Calculated properties

When Ag2AuBa6O (P2_1/c) is calculated with DFT-r2SCAN, the Ag-site V_zz is 4.37 ×10²¹ V/m², the EFG asymmetry parameter η at the Ag site is 0.07, the O-site V_zz is -1.15 ×10²¹ V/m², the EFG asymmetry parameter η at the O site is 0.86, the O NQCC (absolute value) is 0.711 MHz and the highest zero-field quadrupole resonance frequency of the O nuclei is 0.192 MHz.

We ran r²SCAN+rVV10 on defect stannite cadmium indium telluride and found that its Cd-site V_zz is 1.15 ×10²¹ V/m², its EFG asymmetry parameter η at the Cd site is 0.00, its In-site V_zz is -0.80 ×10²¹ V/m², its EFG asymmetry parameter η at the In site is 0.00, its In NQCC (absolute value) is 15.0 MHz and its highest zero-field quadrupole resonance frequency of the In nuclei is 2.50 MHz.